Computed values

A neutral O vacancy (site 1 of 4) in LiNiSO4F in P-1 (supercell of 32 atoms) was studied in RS-DDH, where its computed largest gap near EF equals 5.733 eV, its computed electronic gap between occupied and empty levels equals 5.733 eV, its M_tot per cell equals 0.000 μB and its maximum atom-resolved spin moment equals 1.786 μB.
Within DFT (PBEsol), Lu substituting for K in rhombohedral KNbO3 in R3m (1 in 7) is found to have a computed largest gap near EF of 1.955 eV and a computed electronic gap between occupied and empty levels of 0.000 eV.